Computed values

With DFT (r2SCAN), we obtain for orthorhombic Sc2ZrPd5 in Pbam, No. 55 a bare plasma frequency ωpl of 3.57 eV, an RMS Fermi velocity of 3.97 ×10⁵ m/s, a ρ0 × λ of 17.0 ×10⁻¹⁶ Ω m², a minimum plasma frequency of 3.33 eV, a largest principal value of ωp of 3.98 eV and a product of resistivity and electron mean free path along the most favourable axis of 13.8 ×10⁻¹⁶ Ω m².